Computed values

* ZnB4O7 (space group Cmcm): r²SCAN phonon entropy at 50 K 2 J/(mol K), phonon entropy at 100 K 16 J/(mol K), phonon entropy at 200 K 58 J/(mol K), phonon entropy at 298 K 106 J/(mol K), phonon entropy at 600 K 244 J/(mol K), phonon entropy at 1000 K 376 J/(mol K)